Computed values

YbAgS2 (ytterbium silver sulfide) (I41/amd) by r²SCAN+rVV10 => net moment per formula unit 0.66 μB
intermetallic Co2NiAl3 (Cmcm) by r2SCAN (remark: the magnetic order is undecided) => net moment per formula unit 1.6 μB
La5Y3O12 (lanthanum yttrium oxide) (I212121) by HSE06 => net moment per formula unit 0.00 μB
MgInGaO4 (magnesium indium gallium oxide) (P4122) by r²SCANh => net moment per formula unit 0.00 μB
MoBr3 (Pmmn) by PBE+D3 (remark: in its own antiferromagnetic order) => net moment per formula unit 0.00 μB
ilmenite-type MnNiO3 (R-3) by r2SCAN (remark: not the ground state) => net moment per formula unit 5.00 μB
Dy5S6 (dysprosium sulfide) (C2/m) by r2SCAN (remark: 4f moments left out) => net moment per formula unit 0.00 μB
intermetallic CoPd3 (P4/mmm) by SOGGA => net moment per formula unit 2.89 μB
intermetallic Mn3Ir13 (Amm2) by PBEsol (remark: not the ground state) => net moment per formula unit 5.91 μB
WCu3As4 (tungsten copper arsenide) (Cm) by r²SCAN+rVV10 => net moment per formula unit 0.00 μB
Ac2MgCoO6 (Fm-3m) by r²SCAN+U => net moment per formula unit 0.00 μB
TiMnCo4 (F-43m) by PBEsol+SOC => net moment per formula unit 7.76 μB
U4Tc7Ge6 (Im-3m) by PBE => net moment per formula unit 1.37 μB
KBiFe2O5 (potassium bismuth iron oxide) (P4/mmm) by r²SCAN+U => net moment per formula unit 0.00 μB
Ba2IrPtO6 (barium iridium platinum oxide) (Fm-3m) by TM (remark: not the ground state) => net moment per formula unit 2.86 μB
Hf3Al3C5 (P63/mmc) by r2SCAN => net moment per formula unit 0.00 μB
W2Mo3Te6Cl6 (Cm) by r²SCAN+rVV10 => net moment per formula unit 0.00 μB
GeSi7As6 (C2/m) by r2SCAN => net moment per formula unit 0.00 μB
Ta3MnS8 (tantalum manganese sulfide) (R-3m) by r²SCAN+rVV10 (remark: another spin order may be lower) => net moment per formula unit 4.23 μB
BaAg3Si (barium silver silicide) (P4/nmm) by r2SCAN => net moment per formula unit 0.00 μB
MgCr2(PO4)2 (P-1) by r²SCAN+U => net moment per formula unit 0.00 μB
TiIrAl (P63/mmc) by r2SCAN => net moment per formula unit 0.44 μB
CuBe30BSe32 (P-42m) by HSE06 => net moment per formula unit 0.00 μB
intermetallic PrAg2Ga2 (I4/mmm) by WC (remark: another spin order may be lower) => net moment per formula unit 2.31 μB